Simulation summary

At the r2SCAN level, the (102) face of ruthenium disulfide (Pbca, No. 61) shows a surface formation energy of 1.42 J/m². At the r2SCAN level, GaPO3S (P1) shows an electron density-of-states effective mass of 0.51 m_0, a NC (300 K) of 9.1e+18 cm⁻³, an energy of the next conduction band above the lowest one of 2.04 eV, a hole effective mass mp* of 4.7 m_0, a valence-band density-of-states effective mass of 5.7 m_0 and an effective density of states for holes at T = 300 K of 3.4e+20 cm⁻³. According to HSE06, Hf-site Sn (Sn_Hf) in monoclinic hafnium oxide (remark: shallow levels aren't counted) has a most positive stable net charge of 1 e and a lowest stable charge state of -2 e. According to r2SCAN+SOC, free carriers (electrons) in natisite-type lithium titanium silicate has a thermoelectric power (TEP) at 600 K with doping of 1e+18 per cubic centimetre of -781 μV K⁻¹, a thermoelectric power (TEP) at 600 K with doping of 1e+19 per cubic centimetre of -583 μV K⁻¹, a thermoelectric power (TEP) at 600 K with doping of 1e+20 per cubic centimetre of -385 μV K⁻¹ and a thermoelectric power (TEP) at 600 K with doping of 1e+21 per cubic centimetre of -193 μV K⁻¹. At the PET-OMAD-S (machine-learned potential) level, the (010) face of BaZn2Al5 (Immm, No. 71) (11.0 Å thick) shows a surface formation energy of 0.81 J/m². At the r2SCAN+SOC level, BaCaMo4O8 (Amm2, No. 38) shows a mean density of states in a window of roughly ±0.4 eV centred on EF of 0.303 states/eV per atom. At the HSE06 level, Y3ScRh4Te4 (P-43m, No. 215) shows a computed VBM–CBM gap of 0.99 eV. At the HSE06+SOC level, CaYCuTe3 (P21/m, No. 11) shows a ratio of electrical conductivity to relaxation time along the highest-conductivity axis at 600 K without doping of 0.0014 ×10¹⁸ per Ω m s, a ratio of electrical conductivity to relaxation time along the highest-conductivity axis at 900 K without doping of 0.047 ×10¹⁸ per Ω m s, an undoped electrical conductivity over relaxation time along the second principal axis at 600 K of 0.00087 ×10¹⁸ per Ω m s, an undoped electrical conductivity over relaxation time along the second principal axis at 900 K of 0.029 ×10¹⁸ per Ω m s, a lowest principal conductivity over scattering time at 600 K without doping of 0.00019 ×10¹⁸ per Ω m s and a lowest principal conductivity over scattering time at 900 K without doping of 0.0061 ×10¹⁸ per Ω m s. According to r2SCAN+SOC, C5H6N10O (P-1, No. 2) has an Eg (r2SCAN+SOC) of 2.38 eV. At the r2SCAN level, Ca2Ru3Ir2B4 (Fmmm, No. 69) shows a B quadrupolar coupling constant CQ (absolute value) of 1.02 MHz and a position of the highest-frequency peak in the boron NQR spectrum of 0.514 MHz. According to r2SCAN+rVV10, GeSb4Se4 (P-3m1, No. 164) has a L* of 83, an a* value of -2, a b* (CIELAB color) of 1 and a colour coordinate C* (CIELAB) of 2. According to r2SCAN+U shifted to the HSE06 gap, CeTi2O5 (P-1) has a computed absorption onset energy minus bandgap of 0.02 eV, an α at 589 nm (direct transitions only) of 4.4 per μm and a theoretical maximum power conversion efficiency of a 0.5 μm thick solar cell from direct absorption of 27.5 %. According to r2SCAN+U, BiCrTeO6 (P-31c, No. 163) has a mean atoms-in-molecules (AIM) charge on Bi of 2.13 e, a mean atoms-in-molecules (AIM) charge on Cr of 1.89 e, a mean atoms-in-molecules (AIM) charge on Te of 3.41 e and a mean atoms-in-molecules (AIM) charge on O of -1.24 e. At the r2SCAN+rVV10 and r2SCAN level, La3Cu3Bi4 (I-43d, No. 220) shows a max. thickness-shear k² of 0.9 %, a largest effective e31 of a substrate-clamped film of 0.36 C/m2 and a largest energy harvesting figure of merit e31,f²/ε of 0.5 GPa. According to r2SCAN, Y3RuSn3 (C2/m, No. 12) has a C46 of 2.9 GPa. At the r2SCAN level, Sc2ZnIn (Fm-3m) shows a density of electronic states at εF of 0.76 per eV per atom.